Simulation summary

* MgPd3 (Fm-3m): r2SCAN meta-GGA energy above hull (E_hull) 43 meV atom⁻¹, energy of cohesion 3.93 eV/atom, total DOS at the Fermi energy 0.27 per eV per atom, band-structure Sommerfeld coefficient γ_band 2.52 mJ/(mol K²), crystallographic density Dx 9.30 g/cm³
* La2CuP2O (C2/m): r2SCAN meta-GGA S_vib(50 K) 16.2 J/(mol K), S_vib(100 K) 57.0 J/(mol K), S_vib(200 K) 129.0 J/(mol K), S_vib(298 K) 180.6 J/(mol K), S_vib(600 K) 280.2 J/(mol K), S_vib(1000 K) 355.2 J/(mol K)
* Nb2TiO6 (C2/c): PBEsol+DMFT electronic specific heat coefficient Cel/T 3.438 mJ/(mol K²)
* HgOsO4 (C2/c): r²SCAN+rVV10 energy above hull (E_hull) 97 meV atom⁻¹, energy of cohesion 4.27 eV/atom, total DOS at the Fermi energy 0.39 per eV per atom, band-structure Sommerfeld coefficient γ_band 5.46 mJ/(mol K²), crystallographic density Dx 6.80 g/cm³, SOC-corrected formation energy -0.806 eV/atom
* BaNiSn3 (I4mm): PBEsol+DMFT electronic specific heat coefficient Cel/T 4.720 mJ/(mol K²)
* CaAg3Al2 (Cmmm): r2SCAN meta-GGA energy above hull (E_hull) 0.0 meV atom⁻¹, energy of cohesion 3.25 eV/atom, total DOS at the Fermi energy 0.32 per eV per atom, band-structure Sommerfeld coefficient γ_band 4.50 mJ/(mol K²), crystallographic density Dx 5.92 g/cm³
* MnNiRh2 (I-4m2): r2SCAN meta-GGA energy above hull (E_hull) 46 meV atom⁻¹, energy of cohesion 4.86 eV/atom, total DOS at the Fermi energy 0.96 per eV per atom, band-structure Sommerfeld coefficient γ_band 9.08 mJ/(mol K²), crystallographic density Dx 10.23 g/cm³
* SrRhPtGe2 (I-4m2): r2SCAN meta-GGA energy above hull (E_hull) 52 meV atom⁻¹, energy of cohesion 4.94 eV/atom, total DOS at the Fermi energy 0.69 per eV per atom, band-structure Sommerfeld coefficient γ_band 8.10 mJ/(mol K²), crystallographic density Dx 9.14 g/cm³, SOC-corrected formation energy -0.792 eV/atom
* Sc5Si2Te2 (Cmce): r2SCAN meta-GGA energy above hull (E_hull) 1 meV atom⁻¹, energy of cohesion 4.84 eV/atom, total DOS at the Fermi energy 0.61 per eV per atom, band-structure Sommerfeld coefficient γ_band 12.96 mJ/(mol K²), crystallographic density Dx 4.61 g/cm³, SOC-corrected formation energy -1.058 eV/atom
* Ag5In3 (Cmmm): r2SCAN meta-GGA energy above hull (E_hull) 41 meV atom⁻¹, energy of cohesion 2.71 eV/atom, total DOS at the Fermi energy 0.30 per eV per atom, band-structure Sommerfeld coefficient γ_band 5.68 mJ/(mol K²), crystallographic density Dx 9.53 g/cm³
* La2RhGe3 (P6/mmm): r2SCAN meta-GGA energy above hull (E_hull) 0.0 meV atom⁻¹, energy of cohesion 5.13 eV/atom, total DOS at the Fermi energy 0.49 per eV per atom, band-structure Sommerfeld coefficient γ_band 7.02 mJ/(mol K²), crystallographic density Dx 7.24 g/cm³
* CaY5 (P-62m): r2SCAN meta-GGA energy above hull (E_hull) 39 meV atom⁻¹, energy of cohesion 3.74 eV/atom, total DOS at the Fermi energy 0.67 per eV per atom, band-structure Sommerfeld coefficient γ_band 9.48 mJ/(mol K²), crystallographic density Dx 3.89 g/cm³
* MgIrSn (Pnma): r2SCAN meta-GGA energy above hull (E_hull) 0.0 meV atom⁻¹, energy of cohesion 4.44 eV/atom, total DOS at the Fermi energy 0.35 per eV per atom, band-structure Sommerfeld coefficient γ_band 2.49 mJ/(mol K²), crystallographic density Dx 8.98 g/cm³, SOC-corrected formation energy -0.394 eV/atom
* HfTiN (Pmn21): r2SCAN meta-GGA energy above hull (E_hull) 50 meV atom⁻¹, energy of cohesion 6.64 eV/atom, total DOS at the Fermi energy 0.44 per eV per atom, band-structure Sommerfeld coefficient γ_band 3.09 mJ/(mol K²), crystallographic density Dx 9.62 g/cm³, SOC-corrected formation energy -1.364 eV/atom
* Mg3TiRh4 (P4/mmm): r2SCAN meta-GGA energy above hull (E_hull) 1 meV atom⁻¹, energy of cohesion 4.64 eV/atom, total DOS at the Fermi energy 0.37 per eV per atom, band-structure Sommerfeld coefficient γ_band 6.96 mJ/(mol K²), crystallographic density Dx 7.57 g/cm³
* MnRhIr6 (P4/mmm): r2SCAN meta-GGA energy above hull (E_hull) 30 meV atom⁻¹, energy of cohesion 6.54 eV/atom, total DOS at the Fermi energy 1.00 per eV per atom, band-structure Sommerfeld coefficient γ_band 18.80 mJ/(mol K²), crystallographic density Dx 19.43 g/cm³, SOC-corrected formation energy -0.123 eV/atom
* NbVCu (P21/m): r2SCAN meta-GGA energy above hull (E_hull) 75 meV atom⁻¹, energy of cohesion 4.97 eV/atom, total DOS at the Fermi energy 0.79 per eV per atom, band-structure Sommerfeld coefficient γ_band 5.58 mJ/(mol K²), crystallographic density Dx 7.98 g/cm³
* Tl4MnIn3S8 (R-3m): r2SCAN meta-GGA energy above hull (E_hull) 26 meV atom⁻¹, energy of cohesion 3.34 eV/atom, total DOS at the Fermi energy 0.21 per eV per atom, band-structure Sommerfeld coefficient γ_band 8.0 mJ/(mol K²), crystallographic density Dx 6.52 g/cm³, SOC-corrected formation energy -0.652 eV/atom
* Co5AlCu (I4mm): PBEsol+DMFT electronic specific heat coefficient Cel/T 73.22 mJ/(mol K²)
* gamma-MnO(OH) (P21/c): r²SCAN+U S_vib(50 K) 1.6 J/(mol K), S_vib(100 K) 9.6 J/(mol K), S_vib(200 K) 31.2 J/(mol K), S_vib(298 K) 52.0 J/(mol K), S_vib(600 K) 100.8 J/(mol K), S_vib(1000 K) 143.6 J/(mol K)
* ordered Zr3Ga0.5Al0.5 (P-6m2): r2SCAN meta-GGA energy above hull (E_hull) 40 meV atom⁻¹, energy of cohesion 5.39 eV/atom, total DOS at the Fermi energy 0.63 per eV per atom, band-structure Sommerfeld coefficient γ_band 5.92 mJ/(mol K²), crystallographic density Dx 6.40 g/cm³
* ScCrSi (Pnma): r2SCAN meta-GGA energy above hull (E_hull) 20 meV atom⁻¹, energy of cohesion 4.63 eV/atom, total DOS at the Fermi energy 0.33 per eV per atom, band-structure Sommerfeld coefficient γ_band 2.34 mJ/(mol K²), crystallographic density Dx 4.07 g/cm³
* NiSb2Se6 (C2/m): PBEsol+DMFT electronic specific heat coefficient Cel/T 10.548 mJ/(mol K²)
* FeRu2Rh (I-4m2): PBEsol+DMFT (remark: not the ground state) electronic specific heat coefficient Cel/T 24.800 mJ/(mol K²)